tetragonal MoPt6Zn (P4/mmm, #123) was studied in DFT-HSE06, where its lowest optical phonon at the zone centre (negative if imaginary) equals 89.10 cm⁻¹.
Within DFT-r2SCAN, TaNb12Pd3 (Pmmm) is found to have a colour CIELAB (L*) of 85, a colour CIELAB (a*) of 0.00, a colour CIELAB (b*) of 2 and a colour CIELAB (C*) of 2.
Within the study of doping limits (r2SCAN, against HSE06's band edges), BaSr4Ti5O15 (P4/mmm) is found to have a n-type doping limit below the conduction-band bottom of -1.20 eV.
P-3m1 HfSe2(0001) on Cmcm Ta3N5(001) was studied in r2SCAN+rVV10, where its work of separation equals 0.46 J/m², its shortest distance across equals 2.95 Å and its interface dipole equals -0.01 eV.
orthorhombic BMgRu (Cmcm, #63) was studied in DFT-r2SCAN, where its resistivity times mean free path along worst axis equals 15.0 ×10⁻¹⁶ Ω m².
Within r2SCAN+rVV10 with HSE06 band edges, the Au(100)/Ca4Al6O13(100) interface (remark: this method failed a lab check: a barrier's change between two metals on one substrate) is found to have an electron barrier of 2.69 eV and a hole barrier of 2.91 eV.
Within r2SCANh, triclinic FeMg14O32Si8Sn (P-1, #2) is found to have an energy of formation of -2.93 eV/atom.
Within r2SCAN+rVV10, a Na(100)/InN(11-20) junction (remark: this method failed a lab check: work of separation) is found to have a work of separation of 1.18 J/m².
monoclinic AsTe4Ti (C2/m, #12) was studied in r2SCAN+rVV10, where its elastic constant (C46) equals -5.3 GPa.
cubic Ca4O19Ru6 (I23, #197) was studied in DFT-r2SCAN, where its quadrupole coupling size (Ru) equals 54.9 MHz and its highest NQR line (Ru) equals 16.3 MHz.
trigonal N4NbVZr2 (P3m1, #156) was studied in DFT-PBEsol, where its volume equals 10.6 Å³/atom.
cubic AsCoZr (F-43m, #216) was studied in DFT-r2SCAN, where its energy of formation equals -0.89 eV/atom.
Within rev-vdW-DF2, NbRuGe (P-6m2) is found to have a lowest optical phonon at the zone centre (negative if imaginary) of 108.5 cm⁻¹.
tetragonal AuBr6NiRb2 (I4/mmm, #139) was studied in r2SCAN+U+rVV10, where its field gradient Vzz (Rb) equals 0.53 ×10²¹ V/m², its field gradient's asymmetry (Rb) equals 0.00, its quadrupole coupling size (Rb) equals 1.70 MHz, its highest NQR line (Rb) equals 0.852 MHz, its field gradient Vzz (Ni) equals -9.32 ×10²¹ V/m² and its field gradient's asymmetry (Ni) equals 0.00.
triclinic C22H10Br2F4 (P-1, #2) was studied in r2SCAN+rVV10, where its mean electron mass equals 9.80 m_e.
Within r2SCAN+rVV10, a VIr3(110)/Cu2GeS3(010) junction is found to have a shortest distance across of 2.27 Å and an interface dipole of -0.19 eV.